Calculated properties

ternary skutterudite Co2Ge3Se3 by r2SCAN meta-GGA => conventional cell volume (hexagonal axes) 1711 Å³, number of formula units Z 12, volume per atom 17.82 Å³
Gd2CuCoO6 in R-3 by r2SCAN+U => conventional cell volume (hexagonal axes, 30 atoms) 321.3 Å³
MoSe3 in Imma, #74 by TPSS => conventional cell volume (16 atoms) 368.0 Å³
InS in C2/m, #12 by SevenNet-0+D3(BJ) (machine-learned potential) => conventional cell volume 210.5 Å³, number of atoms in the cell 8, volume per atom 26.32 Å³